## hcp La [P63/mmc]
GGA-PBEsol results
cell volume V (2 atoms): 69.07 Å³

## trigonal Y₃SbTe₂ [#164]
r2SCAN+rVV10 results
unit-cell volume: 351.2 Å³
number of formula units Z: 2

## cubic ZnO [#216]
DFT-LDA results
volume of the unit cell: 89.67 Å³
number of formula units Z: 4

## La2Hf2O5Se2 [I4/mmm]
GGA-PBEsol results
unit cell volume (Z = 2): 398.8 Å³

## trigonal MgZn₂SSe₂ [#156]
GGA-PBEsol results
volume of the unit cell: 108.5 Å³
number of atoms in the cell: 6

## CrMnGaC [R3m]
r2SCAN meta-GGA results
cell volume V (hexagonal axes): 136.7 Å³
number of formula units Z: 3

## hexagonal Zr₆ZnBi₂ [#189]
r2SCAN+SOC results
volume of the unit cell: 204.3 Å³
number of formula units Z: 1

## orthorhombic La₂RuAlSi [#44]
r2SCAN meta-GGA results
volume of the unit cell (10 atoms): 223.5 Å³

## trigonal Cr₂N [#162]
r2SCAN meta-GGA results
unit cell volume (Z = 3): 93.87 Å³
volume per atom: 10.43 Å³

## trigonal AuCuSn₂ [#164]
GGA-PBE results
conventional cell volume: 85.87 Å³
number of formula units Z: 1
volume per atom: 21.47 Å³

## monoclinic NbSiO₄ [#3]
MACE-MPA-0 (machine-learned potential) results
remark: doubtful: it relaxed to a cell whose proportions differ from the given one's by over 8%
unit-cell volume: 328.5 Å³
number of formula units Z: 3

## orthorhombic Ti₄TaB₆ [#65]
r2SCAN meta-GGA results
volume of the conventional unit cell (22 atoms): 222.9 Å³